1. GeS1.25Se0.75 (I-42d), configurationally random alloy: r²SCAN+rVV10 alloy mixing energy E_mix 5.5 meV/atom, regular solution parameter Ω 0.035 eV per shared site, volumetric mass density 3.84 g/cm³, excess volume relative to Vegard's law 0.5 %